SrBaH4 (P4/mmm) by DFT-PBE -> volume of the unit cell (6 atoms) 113.4 Å³